| formula | symmetry | case | theory | remark | result |
|---|---|---|---|---|---|
| LaLuAl2O6 | P4/mmm | - | AM05 | doubtful: it includes the strain energy of another functional's geometry | formation energy from the elements -3.35 eV/atom |
| Bi(01-12) on top of DyH2(110), coincidence cell 3 | - | - | r2SCAN+rVV10 | - | interfacial work of separation 1.07 J m-2; shortest nearest-neighbor distance across the interface 2.89 Å; work function of Bi minus that of DyH2 2.28 eV |
| AgTaO3 | R-3c | Ta self-interstitial, reservoirs: phases into which the host would decompose | r2SCAN with HSE06 band edges | - | ΔEf(q = +3) with the Fermi energy at the VBM 4.09 eV; ΔEf(q = +1) with the Fermi energy at the VBM 10.36 eV |
| cristobalite-type BPO4 | - | - | r2SCAN | - | largest ωLO among the polar modes 1273 1/cm |
| Tl6O2Se | P31m | - | r2SCAN+rVV10 shifted to the HSE06 gap | - | static refractive index n(0) 3.32; high-frequency relative permittivity 11.0; real part of the complex refractive index at 589 nm 4.10; long-wavelength refractive-index anisotropy 0.141; 589 nm birefringence 0.600; threshold energy for direct absorption of 1 per micrometer 1.48 eV |
| B4O5F2 | C2/m | - | r2SCAN+rVV10 | - | rate of change of the band gap with pressure -125 meV/GPa; calculated volume deformation potential of the band gap aV 2.08 eV; calculated direct-gap volume deformation potential aV 1.55 eV; incompressibility K 16.6 GPa |
| Ti5NbO12 | C2/m | - | HSE06 | - | calculated Eg 0.00 eV |
| In2TeO6 | P321 | F-on-O substitution, Wyckoff position 6g (0.13, 0.59, 0.27) | HSE06 | further charges may be stable | (+/0) donor level above the valence band 3.06 eV; (+/0) donor level below the conduction band 0.03 eV |
| Hf5Sb4 | I4/m | - | PBEsol | - | density of states within about 0.2 eV of the Fermi energy 0.929 states/eV per atom |
| BaB12H12 | P31c | - | r2SCAN | - | position of the strongest infrared absorption band 2559 1/cm; IIR of the strongest band 2033 km/mol; summed IR intensity ΣI_IR 4850 km/mol; largest ωLO among the polar modes 2594 1/cm |
| La2BiO2(103) on top of HgCdTe2(100) [zincblende (110)] | - | - | r2SCAN+rVV10 | this method failed a lab check: work of separation | interfacial work of separation 0.539 J m-2 |
| SrCaSn2O6 | Pmn21 | neutral Sn vacancy, Sn-rich | r2SCAN | - | Δμ_tot 0.0 μ_B |